Q: What does DFT (r2SCAN) give for Sc4RuInGa2 (R-3m, #166)?
A: The calculated band gap is 0.00 eV.

Q: What does r²SCAN with HSE06 band edges give for N on Te's site in Cu2HfTe2S (C2/m) (site 4i at 0.07 0 0.79)?
A: The transition level above valence band (0/-1) is 0.02 eV and the transition level below conduction band (0/-1) is 0.38 eV.

Task: estimate the r²SCAN + spin-orbit coupling result for CaPbVCl6 (P-31c, #163).
Answer: magnetic anisotropy constant -0.034 MJ/m³ and magnetic anisotropy energy -0.051 meV per magnetic atom

Q: What does r²SCAN with HSE06 band edges give for a F(O) center in CaZn(CO3)2 (R-3, #148)?
A: The transition level above valence band (+1/0) is 3.76 eV, the transition level below conduction band (+1/0) is 2.42 eV, the transition level above valence band (0/-1) is 3.85 eV and the transition level below conduction band (0/-1) is 2.33 eV.